First-principles data

r2SCAN+rVV10 gives C14H14ClN3O2 in P21 a b-axis hole effective mass of 8.7 m0.
DFT (r2SCAN) gives tetragonal Hf2WAl in P4/mmm a density of states at the Fermi energy of 0.47 per eV per atom.
DFT (r2SCAN) predicts that orthorhombic BaCuScSeS2 in Cmcm has an EFG V_zz (Se) of -4.54 ×10²¹ V/m², an asymmetry parameter η of the Se EFG tensor of 0.38, an EFG V_zz (S) of 3.03 ×10²¹ V/m², an asymmetry parameter η of the S EFG tensor of 0.57, a modulus of the sulfur nuclear quadrupole coupling e²Qq/h of 5.08 MHz and a maximum sulfur nuclear quadrupole resonance (NQR) frequency of 2.67 MHz.
r2SCAN + spin-orbit coupling gives electrons in Ag2CdSnSe4 in I-42m (remark: The undoped crystal's own electrons and holes change the coefficient by 10 μV/K or more up to 10¹⁸ per cm³ at 600 K and up to 10¹⁹ at 900 K, and the second set's often at heavier doping and lower temperature too. Those values hang on the gap, and on giving electrons and holes the same relaxation time. r2SCAN usually makes a gap too narrow. HSE06 gives these bands a gap of 0.65 eV) a largest ratio of power factor to scattering time at 600 K with a thermopower of at least 100 μV/K in magnitude of 2.3 ×10¹⁰ W/(m K² s) and a largest ratio of power factor to scattering time at 900 K with a thermopower of at least 100 μV/K in magnitude of 4.6 ×10¹⁰ W/(m K² s).
hybrid DFT (HSE06) predicts that orthorhombic V2Rh3 in Immm has a min. optical phonon freq. at Γ (imag. as negative) of 101.3 cm⁻¹.
r2SCAN+rVV10 predicts that orthorhombic GdTeAt in Pmmn has a magnetization M of 0.00 Bohr magnetons per atom.
AM05 predicts that monoclinic Mn16SiGe in C2/m has a DOS within ~0.4 eV of E_F of 1.249 states/eV per atom.
r2SCAN+rVV10 gives Ge3As2Se3 in P-1 a formation energy from the elements of -0.20 eV/atom.
r2SCAN+U predicts that tetragonal Fr2CrF5 in P4/mmm has a Cr 3d orbital occupancy per atom of 3.9, a centre of gravity of the occupied Cr 3d states with respect to the top of the valence band of -2.14 eV, a F 2p orbital occupancy per atom of 5.7 and a centre of gravity of the occupied F 2p states with respect to the top of the valence band of -3.34 eV.
DFT (r2SCAN) gives orthorhombic Mn3Pd3Au2 in Cmmm a ρλ along the worst axis of 26.6 ×10⁻¹⁶ Ω m² and a spin polarization of the current of 52 %.
DFT (r2SCAN) gives Sr2Au3Al in Fmmm an interband imaginary permittivity ε″ at 0.5 eV of 62, an interband imaginary permittivity ε″ at 0.75 eV of 30, an interband imaginary permittivity ε″ at 1 eV of 19, an interband imaginary permittivity ε″ at 1.25 eV of 12, an interband imaginary permittivity ε″ at 1.5 eV of 18 and an interband imaginary permittivity ε″ at 2 eV of 12.
DFT (r2SCAN) gives YRh6In5 in Cmmm an interband imaginary permittivity ε″ at 3 eV of 12 and an interband imaginary permittivity ε″ at 5 eV of 8.8.
hybrid DFT (HSE06) gives Zr7Au in P4/mmm (on the lattice of Nb7Au) a DOS within ~0.2 eV of E_F of 0.774 states/eV per atom.
DFT (r2SCAN) gives tetragonal Hf2FePdSb2 in I-42d (remark: signs depend on the cell's orientation) a d14 of 4.5 pC/N and a d36 of 8.3 pC/N.
DFT (r2SCAN) gives SrB2C2 in I4/mcm a formation energy from the elements of -0.42 eV/atom.
DFT (r2SCAN) predicts that hexagonal MgNb3S6 in P6322 has a Fermi-level DOS projected onto Nb 4d orbitals (per eV per Nb atom) of 0.89 and a Fermi-level DOS projected onto S 3p orbitals (per eV per S atom) of 0.099.
DFT (r2SCAN) predicts that rhombohedral Sr3Y3ScS8 in R-3m has a C11 of 122 GPa, a C12 of 33.7 GPa, a C13 of 43.4 GPa, a C33 of 107 GPa, a C44 of 50.9 GPa and a C14 of -17.1 GPa.
BEEF-vdW gives monoclinic Cd6STe5 in C2/m (remark: doubtful: it includes the strain energy of another functional's geometry) a formation energy from the elements of -0.26 eV/atom.
DFT (r2SCAN) predicts that TaAl in Cmcm has a shortest Al–Al bond length of 2.61 angstrom and a distance between the nearest tantalum and aluminum atoms of 2.72 angstrom.
r2SCAN + spin-orbit coupling gives p-type carriers in monoclinic Y5ScN6 in C2/m (remark: The undoped crystal's own electrons and holes change the coefficient by 10 μV/K or more up to 10¹⁸ per cm³ at 600 K and up to 10¹⁹ at 900 K, and the second set's often at heavier doping and lower temperature too. Those values, of which some even have their sign reversed, hang on the gap, and on giving electrons and holes the same relaxation time. r2SCAN usually makes a gap too narrow. HSE06 gives these bands a gap of 1.05 eV) a Seebeck coefficient (1e+18 cm⁻³ doping, 300 K) of 506 μV K⁻¹, a Seebeck coefficient (1e+19 cm⁻³ doping, 300 K) of 313 μV K⁻¹, a Seebeck coefficient (1e+20 cm⁻³ doping, 300 K) of 146 μV K⁻¹ and a Seebeck coefficient (1e+21 cm⁻³ doping, 300 K) of 43 μV K⁻¹.
DFT (r2SCAN) gives the (110) surface of orthorhombic PrSn2 in Cmmm (top layer Sn, then Pr) an electron work function of 3.89 eV.
Experiment gives unstrained GeO2 (quartz, P3121) a refractive index of 1.735. G0W0+BSE gives beta-cristobalite-type GeO2 in I-42d (+3% biaxial strain in the (001) plane) a binding energy of the lowest zero-momentum exciton of 1.142 eV, an excitation energy of the lowest-lying bright excitonic state of 5.905 eV and a RI at 589 nm (incl. excitons) of 1.658.
r2SCAN+rVV10 predicts that Na2CaPuBr8 in P2/m has an effective electron mass m*_e (∥ [101]) of 3.4 m0.
hybrid DFT (HSE06) gives a pair made of a B substitutional on Ga and an O substitutional on N in GaN a binding energy of the complex for Fermi level at the valence band maximum (positive = bound) of 0.48 eV, a binding energy of the complex for Fermi level in the middle of the gap (positive = bound) of 0.53 eV, a binding energy of the complex for Fermi level at the conduction band minimum (positive = bound) of 0.53 eV and a binding energy of the complex for neutral defects (positive = bound) of 0.53 eV.
DFT (r2SCAN) predicts that tetragonal Sc2Mg2AgAu2Zn in P-4m2 has a theoretical E_g^SOC of 0.00 eV.
r2SCAN+rVV10 gives orthorhombic Co2Si(101) grown on rhombohedral Bi2Te3(0001) a minimum distance across the interface d_min of 2.42 angstrom.
DFT (r2SCAN) gives triclinic CaBi6V4O20 in P-1 a hole mass along an axis tilted 11° from [101] of 1.9 m0, a hole mass along an axis tilted 19° from [11−1] of 3.7 m0 and a hole mass along an axis tilted 22° from [011] of 11 m0.
DFT (r2SCAN) gives CoFe5 in Amm2 (on the lattice of CoNi5) a magnetization M of 2.48 Bohr magnetons per atom.
When TaNbMo (bcc, Im-3m) is measured, the bulk modulus is 174 GPa (polycrystal, as laser-clad deposit, some gas porosity). DFT (r2SCAN) predicts that tetragonal TaNbMo in I4mm has a bulk elastic modulus of 213 GPa.
derived from G0W0 from HSE06 predicts that cubic Sc2GeSe4 in Fd-3m has a band gap increase from HSE06 to G0W0 of 0.22 eV.
r2SCAN+rVV10 with HSE06 band edges predicts that Ag vacancy in YAgTe2 in P-421m has a (0/-1) acceptor level above the valence band of 0.02 eV and a (0/-1) acceptor level below the conduction band of 1.43 eV.
r2SCAN+rVV10 gives Al3Sc(111) on Ti-ended PbTiO3(100) (tetragonal perovskite structure) a separation between the metal and substrate slabs of 1.51 angstrom.